PET-OMAD-S+D3(BJ) (machine-learned potential) gives MgHg2Zn3Te6 (P3m1) a unit cell volume of 358.3 Å³, a number of atoms in the cell of 12 and a volume per atom of 29.86 Å³.